DFT results

formula	space group	theory	average distance from the S site to the atoms in its nearest-neighbour shell [Å]
Sr₃WS₆	C2/m	DFT-r2SCAN	2.388